DFT results

tetragonal SrAl₂S₄ (strontium thioaluminate) (space group I422, No. 97) by WC → cell volume per atom 22.7 Å³ per atom
marcasite-type iron diphosphide by GW (G₀W₀@r²SCAN) → calculated lowest direct bandgap 0.93 eV, quasiparticle weight at the valence band maximum 0.67, quasiparticle weight at the conduction band minimum 0.70
triclinic NiTa₂Te₂O₁₀ (space group P1̄, No. 2), 300 K by r²SCAN+U → cubic force at classical thermal amplitudes (% of harmonic) 14, four-phonon percentage of the total scattering rate of heat-carrying phonons 6, 100 × κC/(κP + κC) 8
monoclinic Y₄Ni₂InSn₄ (space group C2/m, No. 12) by DFT-r2SCAN → D(EF) 0.39 per eV per atom